Q: What does PET-OMAD-S (machine-learned potential) give for Cu4Al2InBS8 [C2]?
A: The unit-cell volume (32 atoms) is 560.3 Å³.

Q: What does PBEsol give for HgSnS [No. 11]?
A: The unit-cell volume is 156.9 Å³ and the number of formula units Z is 2.